Compound; Space group; System; observed; Functional; Remark; Result
strontianite (SrCO₃); -; -; -; PBE0; -; computed least direct gap 7.27 eV
ordered Mg₀.₂Cd₀.₄Hg₀.₄Te; Imm2, #44; -; -; MS-B86bl; doubtful: it includes the strain energy of another functional's geometry; formation energy -0.45 eV per atom
La₂PdCu₃As₄; P4̄m2, #115; -; -; r²SCAN; -; "permittivity at 633 nm (ε1) 5.1; permittivity at 633 nm (ε2) 21"
Ac₂HgO₂; I4/mmm, #139; -; -; r2SCAN+rVV10; -; volume 24.4 Å³ per atom
substitutional Al on the Si site at the C54-TiSi₂(010)/Si(001) interface; -; 1.35×10¹⁴ per cm²; -; HSE; "an idealized interface; the same calculation in r2SCAN failed its lab check"; shift of the electron barrier (doped less clean) 0.07 eV
Y1.25La0.75O3; Ia-3; random alloy; -; r²SCAN; -; volume 16.2 Å³ per atom
Ba₃Sn₂As₄; C2/c, #15; -; -; r2SCAN+rVV10; -; "mean Bader charge (Ba) 1.37 e; mean Bader charge (Sn) 0.53 e; mean Bader charge (As) -1.29 e"
Au₃SnP₇; P2₁/m, #11; P vacancy (V_P), site 2e at 0.26 0.25 0.71, in the growth that favours it most; -; r2SCAN with HSE06 band edges; further charges may be stable; formation energy with Fermi level in mid gap 2.17 eV
Rb₂K₃US₆; C2/m, #12; -; -; r2SCAN+rVV10; -; computed band gap 0.00 eV
yttrium gallium garnet (Y₃Ga₅O₁₂); -; -; C44 95.5 GPa (garnet, single crystal, 300 K); vdW-DF2; -; "elastic constant C33 234 GPa; elastic constant C44 80.9 GPa; elastic constant C66 80.9 GPa"
Cu₂HgSiTe₂S₂; C2, #5; Hg vacancy (V_Hg), in the growth that favours it most; -; r2SCAN with HSE06 band edges; further charges may be stable; "formation energy with Fermi level at valence band top (charge -1) 1.40 eV; formation energy with Fermi level at valence band top (charge -2) 1.60 eV"
Mg₃Pd₂AuIn₃; P6̄2m, #189; -; -; r²SCAN; -; "electrons per atom (filled shells, Pd 4d) 9.5; band centre from the Fermi level (filled shells, Pd 4d) -3.26 eV; electrons per atom (filled shells, Au 5d) 9.7; band centre from the Fermi level (filled shells, Au 5d) -5.45 eV; electrons per atom (filled shells, In 5s) 1.3; band centre from the Fermi level (filled shells, In 5s) -5.92 eV"
B₂CS; I4̄2d, #122; (110) facet, outermost layer B, subsurface CS, from the bulk band edges; -; HSE; -; surface ionization energy 5.71 eV
Sc₆FeZn₅; Immm, #71; -; -; r²SCAN; -; "elastic constant (C44) 67.4 GPa; elastic constant (C55) 28.9 GPa; elastic constant (C66) 68.2 GPa"
CoPdB₂; Pmc2₁, #26; -; -; LDA; -; volume 8.8 Å³ per atom
SrMnPF; P4/nmm, #129; -; -; r²SCAN; -; hole mass (in the ab plane) 0.50 m_e